Computed values

When Zr2Ni2InSb (I-42d) is calculated with HSE06+SOC, the intrinsic thermopower at 300 K is -388 uV/K, the intrinsic thermopower at 600 K is -232 uV/K and the intrinsic thermopower at 900 K is -188 uV/K. We ran r²SCAN+rVV10 on a neutral Al vacancy (11-fold site) in Ir2CoAl4 (R-3m) (28-atom cell, from the pure elements) and found that its ΔEf is 3.88 eV.